HSE run on zinc blende ZnS (space group F-43m), Au interstitial migration, 1+ charge state finished: migration barrier for 3D diffusion = 0.66 eV